First-principles data

1. HfTiO in Cmmm, (110) surface: DFT (r2SCAN) vacuum work function 4.2 eV